NiPrSi in I4₁md
functional: HSE06 hybrid DFT
cell volume: 233.7 Å³
number of formula units Z: 4
volume per atom: 19.47 Å³

Pb4Sn4S4Te3Se in Cm
functional: DFT (PBEsol)
unit-cell volume: 880.5 Å³
number of atoms in the cell: 32

Ge₂V in I4/mmm
functional: WC
unit cell volume (6 atoms): 86.58 Å³

GeN₄Si₂ in R3m
functional: PET-MAD-S 1.6 (machine-learned potential)
conventional cell volume (hexagonal axes, 42 atoms): 367.3 Å³

Os₄Ru₄Sc₃Ti₄W in Fm-3m
functional: r2SCAN meta-GGA
volume of the conventional unit cell: 1940 Å³
number of formula units Z: 8
volume per atom: 15.16 Å³

In₃Y in P6₃/mmc
functional: DFT (PBEsol)
unit-cell volume: 191.4 Å³
number of formula units Z: 2

AuHf₄IrSi₄ in P4/m
functional: rMS-RPBEl
volume of the conventional unit cell (Z = 1): 164.3 Å³

CoFe3 in C2/m
functional: MEAM (force field)
remark: doubtful
cell volume V: 92.82 Å³
number of atoms in the cell: 8
volume per atom: 11.60 Å³

Pb₂Pd₂Y in I4/mmm
functional: PET-MAD-S 1.6 (machine-learned potential)
remark: doubtful: it relaxed to a cell whose proportions differ from the given one's by over 8%
unit cell volume: 234.5 Å³
number of atoms in the cell: 10

N₅Sc₃TiZr in R3m
functional: r2SCAN meta-GGA
volume of the unit cell (hexagonal axes): 332.4 Å³
number of atoms in the cell: 30
volume per atom: 11.08 Å³

B₇P₈Sc in Pmm2
functional: PBE+D3(BJ)
cell volume V (Z = 1): 248.2 Å³

anti-Ruddlesden-Popper I₂Na₄O
functional: rev-vdW-DF2
unit cell volume: 344.7 Å³
number of atoms in the cell: 14

AsIn₄P₃S₄ in Cm
functional: MACE-MPA-0 (machine-learned potential)
cell volume V: 523.3 Å³
number of atoms in the cell: 24

elpasolite AgCl₆Cs₂In
functional: r2SCAN+rVV10
cell volume: 1132 Å³
number of formula units Z: 4

Ba3AlGaGeSi in Cc
functional: r2SCAN meta-GGA
cell volume V (28 atoms): 876.7 Å³

MoO₂₄Sb₁₄ in P1
functional: r2SCANh
unit-cell volume: 710.6 Å³
number of atoms in the cell: 39